Compound & Symmetry & System & Method & Result \\
\hline
Ag2 Ba3 & I4/mmm & - & r²SCAN+rVV10 & incompressibility 20 GPa \\
Li9 Mn10 O20 & P1 & - & r²SCAN+U & ρ$_{calc}$ 4.22 g/cc; energy relative to competing phases 52 meV per atom \\
Co1 Si2 Sn1 & P$\bar{3}$m1 & - & r2SCAN & net magnetization 0.0 μB per atom \\
LaNiPdSb2 & P4/nmm & - & r2SCAN & absolute value of eQV_zz/h at the nickel nucleus 0.963 MHz; highest nuclear quadrupole resonance frequency of nickel 0.481 MHz \\
Ga1 Nb1 S2 & P$\bar{6}$m2 & - & r2SCAN & V$_{zz}$ at the Ga nucleus 0.88 ×10²¹ V/m²; η of the EFG at Ga 0.00; absolute value of eQV_zz/h at the gallium nucleus 3.65 MHz; highest nuclear quadrupole resonance frequency of gallium 1.82 MHz; V$_{zz}$ at the Nb nucleus -3.21 ×10²¹ V/m²; η of the EFG at Nb 0.00 \\
Cu2 Hf3 In3 & P$\bar{6}$2m & - & r2SCAN & imaginary dielectric function ε$_2$ (interband only) at 0.5 eV 59; imaginary dielectric function ε$_2$ (interband only) at 0.75 eV 24; imaginary dielectric function ε$_2$ (interband only) at 1 eV 25; imaginary dielectric function ε$_2$ (interband only) at 1.25 eV 34; imaginary dielectric function ε$_2$ (interband only) at 1.5 eV 38; imaginary dielectric function ε$_2$ (interband only) at 2 eV 22 \\
C$_{12}$H$_{16}$Cl$_4$N$_2$O$_6$Pd & P$\bar{1}$ & - & r²SCAN+rVV10 & effective mass of holes at 2° to the a-axis 49 m_0 \\
Au1 Ga1 Zr1 & P$\bar{6}$m2 & (10$\bar{1}$2)-oriented surface & r2SCAN & γ$_{surf}$ 1.6 J m⁻² \\
As1 Ge3 O8 & P$\bar{4}$ & - & r2SCAN & largest atom-resolved magnetic moment 0.11 μ_B; magnetic polarization J 0.00 T; energy advantage of parallel spin alignment over the best alternative arrangement -7 meV per magnetic atom \\
Br2 F1 Rb1 & P4/mmm & - & r²SCAN+rVV10 shifted to the HSE06 gap & ordinary index n$_o$ at 589 nm (E ⊥ c) 1.56; refractive index along the c axis at 589 nm 2.54 \\
Cs1 Eu2 I6 K1 & Amm2 & - & r²SCAN+rVV10 & V$_{zz}$ at the Cs nucleus 5.75 ×10²¹ V/m²; η of the EFG at Cs 0.80; absolute value of eQV_zz/h at the cesium nucleus 0.477 MHz; highest nuclear quadrupole resonance frequency of cesium 0.095 MHz; V$_{zz}$ at the K nucleus 0.85 ×10²¹ V/m²; η of the EFG at K 0.05 \\
C$_4$H$_4$CdN$_{10}$ & Pbcn & absolute temperature 300 K & r²SCAN+rVV10 & κ$_{ph}$ 2.1 W/m-K; lattice contribution to thermal conductivity in the isotopically pure limit 2.2 W/m-K; lattice thermal conductivity at a grain size of 100 nm 1.8 W/m-K; phononic thermal diffusivity 1.2 mm²/s; isochoric heat capacity Cv 1.76 MJ/(m³ K) \\
Au1 Bi3 Zr5 & P6$_3$/mcm & - & r2SCAN & small-sphere absorption in water over the 400–700 nm range 15 μm²/μm³; small-sphere absorption in water over the 700–1350 nm range 5.2 μm²/μm³ \\
Bi2 Y5 Zn1 & Pnma & - & r²SCAN+rVV10 & absolute value of eQV_zz/h at the bismuth nucleus 103 MHz; highest nuclear quadrupole resonance frequency of bismuth 16.2 MHz \\
Ge2 Mg5 Sr1 & Immm & - & r2SCAN & mean imaginary dielectric constant ε₂ due to interband transitions at wavelengths of 800 to 2500 nm 22 \\
wollastonite (CaSiO$_3$) & P$\bar{1}$ & neutral missing O atom ($\mathrm{V_{O}}$), Wyckoff position 2i (0.23, 0.13, 0.52), O-rich limit & r2SCAN & E$_{form}$ 5.9 eV \\
Cr1 N4 Nb1 V2 & C2/m & - & PBEsol & cell volume per atom 9 Å³/atom \\
Mn1 Rh3 & Pm$\bar{3}$m & - & r2SCAN & cell volume per atom 14 Å³/atom \\
TiNbGe2Sb2 & P4mm & 121Sb Mössbauer spectrum & r2SCAN & average Mössbauer isomer shift (IS) referenced to InSb 0.33 mm/s \\
C2 F5 La1 N4 Sr3 & Cm & - & HSE06 & net magnetization 0.0 μB per atom \\
C$_5$H$_{15}$NO$_6$P$_2$ & P$\bar{1}$ & - & r²SCAN+rVV10 & K/μ 1.75; speed of longitudinal sound waves 3.70 km/s; transverse sound velocity 2.11 km/s; average speed of sound 2.34 km/s; Θ$_D$ 343 K; minimum lattice thermal conductivity 1.1 W/m-K \\
Ag1 Mn6 O24 P7 & P2$_1$/m & - & HSE06 & theoretical E$_g$ 3.7 eV \\
W(110)–ZrO$_2$($\bar{1}$11) (baddeleyite structure) interface & - & - & r²SCAN+rVV10 with HSE06 band edges & Schottky barrier to the conduction band 1.49 eV \\
C$_{17}$H$_{10}$N$_2$O$_4$ & P$\bar{1}$ & - & r²SCAN+rVV10 shifted to the HSE06 gap & direct absorption edge (α = 1 μm⁻¹) 4.15 eV; theoretical absorption onset relative to the band gap 0.28 eV; direct absorption edge (α = 10 μm⁻¹) 4.44 eV; absorption coefficient at 589 nm from direct transitions 0.00 per μm; theoretical maximum power conversion efficiency of a 0.5 μm thick solar cell from direct absorption 0.0 % \\